We ran optB88-vdW on monoclinic C24H16S2 in P2_1/c (at p = 0.5 GPa) and found that its theoretical band gap is 1.74 eV.
We ran HSE06 hybrid DFT on nevskite (BiSe) in P-3m1 and found that its theoretical band gap is 0.00 eV.
We ran HISS on triclinic AgCdCuS3SeSn in P1 (+3% equibiaxial strain in (010)) and found that its theoretical band gap is 1.56 eV.
We ran HSE06 hybrid DFT on orthorhombic S4Tl3U in Cmmm and found that its theoretical band gap is 0.95 eV.